r2SCAN+rVV10 with HSE06 band edges run on orthorhombic GaTeCl (space group Pnnm), vacant tellurium site (remark: further charges may be stable) finished: zero phonon line (electron capture at charge +2) = 1.97 eV, relaxation energy (electron capture at charge +2) = 0.93 eV, mean phonon energy (electron capture at charge +2) = 12 meV, lower bound on the Huang Rhys factor (electron capture at charge +2) = 80.9, classical barrier to nonradiative capture (electron capture at charge +2) = 0.29 eV, emission peak if radiative (electron capture at charge +2) = 1.04 eV
r2SCAN+rVV10 with HSE06 band edges run on Sr2MgBiSb (space group Cmc21), O on Sb's site finished: zero phonon line (hole capture at charge 0) = 0.69 eV, relaxation energy (hole capture at charge 0) = 0.47 eV
r2SCAN with HSE06 band edges run on orthorhombic Cd4OS3 (space group Pmn21), vacant oxygen site (remark: further charges may be stable) finished: zero phonon line (hole capture at charge +1) = 1.31 eV, relaxation energy (hole capture at charge +1) = 1.17 eV, mean phonon energy (hole capture at charge +1) = 10 meV, lower bound on the Huang Rhys factor (hole capture at charge +1) = 113.2, classical barrier to nonradiative capture (hole capture at charge +1) = 0.00 eV
r2SCAN with HSE06 band edges run on Sr6Y2Ga4O15 (space group C2), Li on Sr's site, site 2a at 0 0 0 (remark: further charges may be stable) finished: zero phonon line (electron capture at charge 0) = 3.90 eV, relaxation energy (electron capture at charge 0) = 1.37 eV, mean phonon energy (electron capture at charge 0) = 45 meV, classical barrier to nonradiative capture (electron capture at charge 0) = 1.16 eV, emission peak if radiative (electron capture at charge 0) = 2.53 eV, emission width at 300 K (electron capture at charge 0) = 0.70 eV
r2SCAN with HSE06 band edges run on monoclinic SrB2S4 (space group P21/c), boron on the sulfur site, 4e site (0.47, 0.2, 0.06) (remark: further charges may be stable) finished: zero phonon line (hole capture at charge -1) = 2.13 eV, relaxation energy (hole capture at charge -1) = 0.54 eV, mean phonon energy (hole capture at charge -1) = 57 meV, classical barrier to nonradiative capture (hole capture at charge -1) = 1.19 eV, emission peak if radiative (hole capture at charge -1) = 1.60 eV, emission width at 300 K (hole capture at charge -1) = 0.46 eV
r2SCAN with HSE06 band edges run on monoclinic YWN3 (space group P21/m), oxygen atom occupying a nitrogen lattice site, 2e site (0.07, 0.25, 0.65) (remark: further charges may be stable) finished: zero phonon line (hole capture at charge 0) = 2.17 eV, relaxation energy (hole capture at charge 0) = 0.44 eV, mean phonon energy (hole capture at charge 0) = 82 meV, lower bound on the Huang Rhys factor (hole capture at charge 0) = 5.3, classical barrier to nonradiative capture (hole capture at charge 0) = 1.71 eV, emission peak if radiative (hole capture at charge 0) = 1.73 eV
r2SCAN+rVV10 with HSE06 band edges run on monoclinic AgCdAlTe3 (space group Cm), silicon atom occupying an aluminum lattice site finished: zero phonon line (hole capture at charge 0) = 0.78 eV, relaxation energy (hole capture at charge 0) = 0.37 eV, mean phonon energy (hole capture at charge 0) = 19 meV, lower bound on the Huang Rhys factor (hole capture at charge 0) = 18.9, classical barrier to nonradiative capture (hole capture at charge 0) = 0.12 eV, emission peak if radiative (hole capture at charge 0) = 0.42 eV
r2SCAN with HSE06 band edges run on stannite Cu2ZnGeS4 (space group I-42m), Tb on Cu's site (remark: further charges may be stable) finished: zero phonon line (electron capture at charge +1) = 0.88 eV, classical barrier to nonradiative capture (electron capture at charge +1) = 0.00 eV
r2SCAN with HSE06 band edges run on rhombohedral Ba2MgB6O12 (space group R-3), lithium atom occupying a magnesium lattice site (remark: further charges may be stable) finished: zero phonon line (electron capture at charge 0) = 5.48 eV, relaxation energy (electron capture at charge 0) = 1.37 eV, mean phonon energy (electron capture at charge 0) = 108 meV, classical barrier to nonradiative capture (electron capture at charge 0) = 3.09 eV, emission peak if radiative (electron capture at charge 0) = 4.11 eV, emission width at 300 K (electron capture at charge 0) = 0.92 eV
r2SCAN with HSE06 band edges run on orthorhombic Sc2S3 (space group Fddd), vacant scandium site, 16g site at (0.12, 0.12, 0.38) finished: zero phonon line (hole capture at charge 0) = 1.21 eV, classical barrier to nonradiative capture (hole capture at charge 0) = 0.00 eV
r2SCAN+rVV10 with HSE06 band edges run on monoclinic ZnAs2O4 (space group P21/c), selenium atom occupying an arsenic lattice site, 4e site (0.49, 0.72, 0.91) (remark: further charges may be stable) finished: zero phonon line (hole capture at charge -1) = 2.76 eV, relaxation energy (hole capture at charge -1) = 0.93 eV, mean phonon energy (hole capture at charge -1) = 48 meV, lower bound on the Huang Rhys factor (hole capture at charge -1) = 19.1, classical barrier to nonradiative capture (hole capture at charge -1) = 0.91 eV, emission peak if radiative (hole capture at charge -1) = 1.83 eV
r2SCAN with HSE06 band edges run on orthorhombic CaGa2S4 (space group Fddd), vacant sulfur site, Wyck. 32h, x/a = 0.0, y/b = 0.25, z/c = 0.67 (remark: further charges may be stable) finished: zero phonon line (hole capture at charge +1) = 2.02 eV, relaxation energy (hole capture at charge +1) = 1.56 eV, mean phonon energy (hole capture at charge +1) = 19 meV, lower bound on the Huang Rhys factor (hole capture at charge +1) = 82.6, classical barrier to nonradiative capture (hole capture at charge +1) = 0.03 eV
r2SCAN+rVV10 with HSE06 band edges run on Zn2TeSe (space group R3m), Te on Zn's site, site 3a at 0 0 0 finished: zero phonon line (electron capture at charge +1) = 0.93 eV, relaxation energy (electron capture at charge +1) = 0.37 eV, mean phonon energy (electron capture at charge +1) = 16 meV, lower bound on the Huang Rhys factor (electron capture at charge +1) = 23.2, classical barrier to nonradiative capture (electron capture at charge +1) = 0.22 eV, emission peak if radiative (electron capture at charge +1) = 0.56 eV
r2SCAN+rVV10 with HSE06 band edges run on antifluorite Na2Se, vacant selenium site (remark: further charges may be stable) finished: zero phonon line (electron capture at charge +2) = 1.79 eV, relaxation energy (electron capture at charge +2) = 0.67 eV, mean phonon energy (electron capture at charge +2) = 18 meV, lower bound on the Huang Rhys factor (electron capture at charge +2) = 37.3, classical barrier to nonradiative capture (electron capture at charge +2) = 0.47 eV, emission peak if radiative (electron capture at charge +2) = 1.12 eV
HSE06 run on trigonal YOF, interstitial tantalum atom (remark: further charges may be stable) finished: zero phonon line (hole capture at charge +2) = 3.63 eV, relaxation energy (hole capture at charge +2) = 0.79 eV, mean phonon energy (hole capture at charge +2) = 61 meV, lower bound on the Huang Rhys factor (hole capture at charge +2) = 13.0, classical barrier to nonradiative capture (hole capture at charge +2) = 2.55 eV, emission peak if radiative (hole capture at charge +2) = 2.84 eV
r2SCAN with HSE06 band edges run on Y4Si2O7S3 (space group I41/amd), N on O's site, site 8e at 0 0.25 0.15 (remark: further charges may be stable) finished: zero phonon line (electron capture at charge 0) = 2.61 eV, relaxation energy (electron capture at charge 0) = 0.76 eV, mean phonon energy (electron capture at charge 0) = 54 meV, lower bound on the Huang Rhys factor (electron capture at charge 0) = 13.9, classical barrier to nonradiative capture (electron capture at charge 0) = 1.14 eV, emission peak if radiative (electron capture at charge 0) = 1.86 eV
r2SCAN with HSE06 band edges run on orthorhombic ordered W0.5Mo0.5O3 (space group Amm2), native oxygen interstitial finished: zero phonon line (electron capture at charge +1) = 1.40 eV, relaxation energy (electron capture at charge +1) = 1.39 eV, mean phonon energy (electron capture at charge +1) = 52 meV, classical barrier to nonradiative capture (electron capture at charge +1) = 0.00 eV
r2SCAN with HSE06 band edges run on orthorhombic Mg2AsN3 (space group Cmc21), silicon atom occupying an arsenic lattice site (remark: further charges may be stable) finished: zero phonon line (electron capture at charge 0) = 2.90 eV, relaxation energy (electron capture at charge 0) = 0.65 eV, mean phonon energy (electron capture at charge 0) = 72 meV, lower bound on the Huang Rhys factor (electron capture at charge 0) = 9.0, classical barrier to nonradiative capture (electron capture at charge 0) = 1.95 eV, emission peak if radiative (electron capture at charge 0) = 2.25 eV
r2SCAN+rVV10 with HSE06 band edges run on Ga2TeSe2 (space group I41md), N on Te's site finished: zero phonon line (electron capture at charge 0) = 1.69 eV, relaxation energy (electron capture at charge 0) = 0.37 eV, mean phonon energy (electron capture at charge 0) = 39 meV, lower bound on the Huang Rhys factor (electron capture at charge 0) = 9.5, classical barrier to nonradiative capture (electron capture at charge 0) = 1.16 eV, emission peak if radiative (electron capture at charge 0) = 1.31 eV
r2SCAN with HSE06 band edges run on tetragonal SrBe2N2 (space group I4/mcm), native nitrogen interstitial finished: zero phonon line (hole capture at charge -1) = 1.54 eV, classical barrier to nonradiative capture (hole capture at charge -1) = 0.15 eV
HSE06 run on sinoite (Si2ON2), interstitial gold atom (remark: further charges may be stable) finished: zero phonon line (hole capture at charge 0) = 3.68 eV, relaxation energy (hole capture at charge 0) = 1.11 eV, mean phonon energy (hole capture at charge 0) = 68 meV, lower bound on the Huang Rhys factor (hole capture at charge 0) = 16.4, classical barrier to nonradiative capture (hole capture at charge 0) = 1.49 eV, emission peak if radiative (hole capture at charge 0) = 2.57 eV
r2SCAN with HSE06 band edges run on YInO3 (space group P63cm), In vacancy finished: zero phonon line (electron capture at charge -2) = 1.30 eV, relaxation energy (electron capture at charge -2) = 1.04 eV, mean phonon energy (electron capture at charge -2) = 45 meV, lower bound on the Huang Rhys factor (electron capture at charge -2) = 23.1, classical barrier to nonradiative capture (electron capture at charge -2) = 0.02 eV
r2SCAN with HSE06 band edges run on rhombohedral Ba2ZnTeO6 (space group R-3m), vacant barium site, 6c lattice site at (0, 0, 0.28) in reduced coordinates (remark: The perfect crystal gains by a distortion that a defect or a carrier set off in another calculation, so it is probably unstable at 0 K, and these numbers are for the undistorted form) finished: zero phonon line (electron capture at charge -1) = 2.83 eV, relaxation energy (electron capture at charge -1) = 1.38 eV, mean phonon energy (electron capture at charge -1) = 53 meV, lower bound on the Huang Rhys factor (electron capture at charge -1) = 26.3, classical barrier to nonradiative capture (electron capture at charge -1) = 0.38 eV, emission peak if radiative (electron capture at charge -1) = 1.45 eV
r2SCAN with HSE06 band edges run on orthorhombic Y3AlO6 (space group Cmc21), nitrogen atom occupying an oxygen lattice site, 4a (0, 0.45, 0.71) finished: zero phonon line (electron capture at charge 0) = 3.93 eV, relaxation energy (electron capture at charge 0) = 1.37 eV, mean phonon energy (electron capture at charge 0) = 54 meV, lower bound on the Huang Rhys factor (electron capture at charge 0) = 25.3, emission peak if radiative (electron capture at charge 0) = 2.56 eV
r2SCAN with HSE06 band edges run on Zn2SeS (space group P-4m2), Ce on Zn's site finished: zero phonon line (hole capture at charge 0) = 2.58 eV, relaxation energy (hole capture at charge 0) = 0.25 eV, mean phonon energy (hole capture at charge 0) = 23 meV, lower bound on the Huang Rhys factor (hole capture at charge 0) = 11.1, classical barrier to nonradiative capture (hole capture at charge 0) = 5.34 eV, emission peak if radiative (hole capture at charge 0) = 2.32 eV
HSE06 run on zinc-blende AlAs (space group F-43m), Ti on Al's site finished: zero phonon line (electron capture at charge +1) = 1.38 eV, relaxation energy (electron capture at charge +1) = 0.19 eV, mean phonon energy (electron capture at charge +1) = 38 meV, lower bound on the Huang Rhys factor (electron capture at charge +1) = 4.9, classical barrier to nonradiative capture (electron capture at charge +1) = 1.91 eV, emission peak if radiative (electron capture at charge +1) = 1.19 eV
r2SCAN with HSE06 band edges run on scheelite SrWO4 (space group I41/a), interstitial O finished: zero phonon line (electron capture at charge 0) = 3.05 eV, relaxation energy (electron capture at charge 0) = 2.87 eV, mean phonon energy (electron capture at charge 0) = 43 meV, lower bound on the Huang Rhys factor (electron capture at charge 0) = 66.8, classical barrier to nonradiative capture (electron capture at charge 0) = 0.00 eV
r2SCAN with HSE06 band edges run on In7GaO12 (space group C2/c), N on O's site, site 8f at 0.1 0.13 0.74 finished: zero phonon line (hole capture at charge -1) = 1.91 eV, relaxation energy (hole capture at charge -1) = 0.73 eV, mean phonon energy (hole capture at charge -1) = 45 meV, lower bound on the Huang Rhys factor (hole capture at charge -1) = 16.2, classical barrier to nonradiative capture (hole capture at charge -1) = 0.48 eV, emission peak if radiative (hole capture at charge -1) = 1.18 eV
r2SCAN+rVV10 with HSE06 band edges run on trigonal SnB2O3F2 (space group P31m), beryllium atom occupying a boron lattice site (remark: further charges may be stable) finished: zero phonon line (electron capture at charge 0) = 4.41 eV, relaxation energy (electron capture at charge 0) = 1.17 eV, mean phonon energy (electron capture at charge 0) = 81 meV, lower bound on the Huang Rhys factor (electron capture at charge 0) = 14.4, classical barrier to nonradiative capture (electron capture at charge 0) = 2.25 eV, emission peak if radiative (electron capture at charge 0) = 3.24 eV
r2SCAN with HSE06 band edges run on tetragonal AgZn2InS4 (space group I-42m), nitrogen atom occupying a sulfur lattice site finished: zero phonon line (electron capture at charge 0) = 1.53 eV, relaxation energy (electron capture at charge 0) = 0.19 eV, mean phonon energy (electron capture at charge 0) = 32 meV, lower bound on the Huang Rhys factor (electron capture at charge 0) = 6.1, classical barrier to nonradiative capture (electron capture at charge 0) = 2.30 eV, emission peak if radiative (electron capture at charge 0) = 1.34 eV
r2SCAN with HSE06 band edges run on chalcopyrite BeGeN2, native germanium interstitial finished: zero phonon line (hole capture at charge 0) = 2.80 eV, relaxation energy (hole capture at charge 0) = 1.16 eV, emission peak if radiative (hole capture at charge 0) = 1.64 eV, emission width at 300 K (hole capture at charge 0) = 0.64 eV
r2SCAN+rVV10 with HSE06 band edges run on monoclinic La4N2Se3 (space group C2/c), vacant nitrogen site (remark: further charges may be stable) finished: zero phonon line (electron capture at charge +3) = 1.32 eV, relaxation energy (electron capture at charge +3) = 0.47 eV, mean phonon energy (electron capture at charge +3) = 29 meV, lower bound on the Huang Rhys factor (electron capture at charge +3) = 16.3, classical barrier to nonradiative capture (electron capture at charge +3) = 0.38 eV, emission peak if radiative (electron capture at charge +3) = 0.85 eV